Computed values

Ru₃Zr₂Sb₂ (space group R3m) by r2SCAN meta-GGA -> square root of the per-axis mean-square displacement (MSD) of Zr at 298 K 0.060 Å, square root of the per-axis mean-square displacement (MSD) of Ru at 298 K 0.058 Å, square root of the per-axis mean-square displacement (MSD) of Sb at 298 K 0.061 Å
ordered Cd₀.₅Zn₀.₅Se (space group Pmn2₁) by r²SCAN+rVV10 -> square root of the per-axis mean-square displacement (MSD) of Cd at 298 K 0.140 Å, square root of the per-axis mean-square displacement (MSD) of Zn at 298 K 0.122 Å, square root of the per-axis mean-square displacement (MSD) of Se at 298 K 0.114 Å
HfVO4 (space group C2/m) by r²SCAN+U -> square root of the per-axis mean-square displacement (MSD) of Hf at 298 K 0.063 Å, square root of the per-axis mean-square displacement (MSD) of V at 298 K 0.066 Å, square root of the per-axis mean-square displacement (MSD) of O at 298 K 0.089 Å
ZrScAgS₄ (space group Imma) by r2SCAN meta-GGA -> square root of the per-axis mean-square displacement (MSD) of Ag at 298 K 0.123 Å, square root of the per-axis mean-square displacement (MSD) of Sc at 298 K 0.101 Å, square root of the per-axis mean-square displacement (MSD) of Zr at 298 K 0.102 Å, square root of the per-axis mean-square displacement (MSD) of S at 298 K 0.097 Å
Li2PdF6 (space group P42/mnm) by r2SCAN meta-GGA -> square root of the per-axis mean-square displacement (MSD) of Li at 298 K 0.124 Å, square root of the per-axis mean-square displacement (MSD) of Pd at 298 K 0.078 Å, square root of the per-axis mean-square displacement (MSD) of F at 298 K 0.112 Å
LaGeS3 (space group P21/c) by r2SCAN meta-GGA -> square root of the per-axis mean-square displacement (MSD) of La at 298 K 0.103 Å, square root of the per-axis mean-square displacement (MSD) of Ge at 298 K 0.097 Å, square root of the per-axis mean-square displacement (MSD) of S at 298 K 0.110 Å
potassium tetrafluoroberyllate (space group Pnma) by r2SCAN meta-GGA -> square root of the per-axis mean-square displacement (MSD) of K at 298 K 0.134 Å, square root of the per-axis mean-square displacement (MSD) of Be at 298 K 0.111 Å, square root of the per-axis mean-square displacement (MSD) of F at 298 K 0.152 Å
Fr2Ti2O5 (space group C2/m) by r²SCAN+U -> square root of the per-axis mean-square displacement (MSD) of Fr at 298 K 0.120 Å, square root of the per-axis mean-square displacement (MSD) of Ti at 298 K 0.077 Å, square root of the per-axis mean-square displacement (MSD) of O at 298 K 0.109 Å